## Ba2 Bi7 Pd12 (space group P-3)
DFT-r2SCAN results
energy of formation: -0.43 eV/atom

## Cu2 Si2 Zr1 (space group I4/mmm)
DFT-r2SCAN results
shear modulus: 77 GPa
Young's modulus: 198 GPa

## SrZrO3/LaIn0.25Y0.75O3 heterojunction grown on LaIn0.25Y0.75O3(001)
a dielectric-dependent hybrid + SOC results
remark: this method failed a lab check: barrier for electrons
electron barrier from the first layer into the second: 0.796 eV

## Mg4TeSe3 (space group R3m), Se vacancy, site 3a at 0 0 0.55
r2SCAN+rVV10 with HSE06 band edges results
remark: further charges may be stable
transition level above valence band (+2/0): 1.07 eV
transition level below conduction band (+2/0): 1.39 eV

## Ag1 Cs1 S3 Te1 (space group P2_1/c)
r2SCAN+rVV10 results
rms displacement along one axis at 0 K (Cs): 0.051 Å
rms displacement along one axis at 0 K (Ag): 0.053 Å
rms displacement along one axis at 0 K (Te): 0.042 Å
rms displacement along one axis at 0 K (S): 0.059 Å

## Br6 Cs2 Cu2 Rb1 (space group C2/m)
DFT-HSE06 results
calculated gap of one spin: 4.50 eV

## Sr3Ga3SbSi2O14 (space group P321)
DFT-r2SCAN results
strongest infrared line: 878 cm-1
strongest infrared line's intensity: 2155 km/mol
total infrared intensity: 14005 km/mol
highest polar longitudinal frequency: 1032 cm-1

## Cu2 I4 Zn1 (space group I-42m)
GFN1-xTB (tight binding) results
hole mass (harmonic mean over directions): 1.028 m_e
shear modulus (Hill average): 11.78 GPa
Young's modulus (Hill average): 29.48 GPa
elastic constant C11: 28.62 GPa
elastic constant C12: 14.83 GPa

## Al1 B2 Hf2 Rh5 (space group P4/mbm)
DFT-r2SCAN results
states at the Fermi level per eV per atom of its element (Hf 5d): 0.62
states at the Fermi level per eV per atom of its element (Rh 4d): 0.38
states at the Fermi level per eV per atom of its element (Al 3p): 0.14
states at the Fermi level per eV per atom of its element (B 2p): 0.15

## LaSc2O4 (space group Fd-3m)
DFT-r2SCAN results
field gradient Vzz (La): 0.00 ×10²¹ V/m²
field gradient Vzz (Sc): -2.86 ×10²¹ V/m²
field gradient's asymmetry (Sc): 0.00
quadrupole coupling size (Sc): 15.2 MHz
highest NQR line (Sc): 3.26 MHz
field gradient Vzz (O): -2.41 ×10²¹ V/m²

## C7H20ClO2PSi2 (space group P-1)
DFT-HSE06 results
calculated band gap: 7.13 eV

## Pt1 S1 Si1 (space group Pbca)
DFT-r2SCAN results
cohesive energy with spin-orbit coupling: 5.05 eV/atom

## crystalline Hf3TiN4 on amorphous HfO2 with 7 O/nm² between them
r2SCAN with HSE06 band edges results
remark: a learned potential made the glass; doubtful
hole barrier: 3.398 eV

## Ti4B2N (space group C2/m)
DFT-PBEsol results
net moment: 0.00 μB/atom

## Ag1 Hf2 O8 Te1 (space group Cmmm)
DFT-r2SCAN results
gap slope with pressure: 15.3 meV/GPa
calculated gap slope with log volume: -3.05 eV
calculated least direct gap slope with log volume: -2.86 eV
log moment slope with log volume: -0.02
hydrostatic bulk modulus: 199 GPa

## ZnGeSe2 (space group P3m1), electrons
r2SCAN + SOC results
Seebeck coefficient at 300 K (doping 1e+18 per cm³): -418 μV/K
Seebeck coefficient at 300 K (doping 1e+19 per cm³): -228 μV/K
Seebeck coefficient at 300 K (doping 1e+20 per cm³): -106 μV/K
Seebeck coefficient at 300 K (doping 1e+21 per cm³): -50 μV/K

## Cl6 Fr2 V1 (space group I4/mmm)
r2SCAN+U+rVV10 results
energy above hull: 0.0 meV/atom
density: 4.34 g/cm³
formation energy with spin-orbit coupling: -1.798 eV/atom

## Cd2 S1 Se1 (space group P-4m2), at 300 K
r2SCAN+rVV10 results
median free path (heat carriers): 140 nm
median speed (heat carriers): 1.9 km/s
median lifetime (heat carriers): 75 ps

## Mg1 Mn1 O4 Sn1 (space group Imma)
r2SCAN+U results
elastic constant (C44): 86.3 GPa
elastic constant (C55): 72.2 GPa
elastic constant (C66): 42.3 GPa

## C3 Hf1 N3 Nb5 (space group P3m1)
r2SCAN+SOC results
volume: 11.1 Å³/atom

## TaVWRu (space group P4mm)
DFT-PBEsol results
density of states within about 0.2 eV of the Fermi level: 0.521 states/eV per atom
mean Fermi velocity: 3.335 10⁵ m/s
shear modulus (Hill average): 108.0 GPa
Young's modulus (Hill average): 285.6 GPa
elastic constant C11: 448.0 GPa
elastic constant C12: 181.0 GPa

## Ac2MgMnO6 (space group Fm-3m)
r2SCAN+U results
electron density of states mass: 1.3 m_e
effective density of conduction states at 300 K: 3.6e+19 per cm³
distance to the next conduction band of its spin: 0.41 eV
hole mass: 3.2 m_e
hole density of states mass: 8.5 m_e
effective density of valence states at 300 K: 6.3e+20 per cm³

## Hg1 K2 O12 Pu3 (space group P-1)
r2SCAN+U results
energy above hull: 100 meV/atom
density: 6.34 g/cm³

## Cs1 Te5 U1 Zr1 (space group Pmma)
r2SCAN+rVV10 results
remark: metallic, and in good metals electrons carry most of the heat
bulk over shear modulus: 1.72
longitudinal sound speed: 2.59 km/s
transverse sound speed: 1.48 km/s
mean sound speed: 1.65 km/s
Debye temperature: 150 K
minimum lattice thermal conductivity: 0.29 W/(m K)

## Bi1 Ca2 Mg1 Sb1 (space group Cmc2_1)
DFT-PBEsol results
bulk modulus: 36 GPa

## F2 H1 P1 S1 (space group P2_1/c)
r2SCAN+rVV10 results
volume: 15.8 Å³/atom

## Au2 La6 N1 Pt1 (space group P2_1/c)
DFT-r2SCAN results
net spin moment (with spin-orbit coupling): 0.40 μB per formula unit

## Co3 Cr1 Sc2 (space group R-3m)
SevenNet-l3i5 (machine-learned potential) results
shear modulus (Hill average): 36.10 GPa
Young's modulus (Hill average): 99.54 GPa
elastic constant C11: 193.6 GPa
elastic constant C12: 106.1 GPa
elastic constant C13: 99.97 GPa
elastic constant C33: 233.2 GPa

## Au1 N1 S1 Si1 (space group Pca2_1)
r2SCAN+rVV10 results
energy of formation: -0.60 eV/atom

## Pr2ThS5 (space group Pnma)
DFT-r2SCAN results
vibrational free energy (50 K): 33 meV/atom
vibrational free energy (100 K): 29 meV/atom
vibrational free energy (200 K): 11 meV/atom
vibrational free energy (298 K): -18 meV/atom
vibrational free energy (600 K): -148 meV/atom
vibrational free energy (1000 K): -381 meV/atom

## Fe1 Ir4 Ru3 (space group C2/m)
DFT-r2SCAN results
states at Fermi level with spin-orbit coupling: 0.89 per eV per atom
cohesive energy with spin-orbit coupling: 6.08 eV/atom

## LiBiSiS4 (space group P4/nnc)
DFT-r2SCAN results
volume: 23.2 Å³/atom